Within r2SCAN, Sr2GdSbO6 (P21/c) is found to have a maximum local spin magnetic moment μ_spin within a sphere of 6.84 μB, a mean spin-splitting energy over the uppermost 1 eV of the occupied bands of 0.019 eV, an average spin splitting within 1 eV above the conduction band minimum of 0.003 eV and an altermagnetic stabilisation energy, min E_other − min EAM of 0.0 meV per magnetic atom.

Within r2SCAN+U, Ca2LaFe2GaO8 (#6) is found to have a maximum local spin magnetic moment μ_spin within a sphere of 3.92 μB.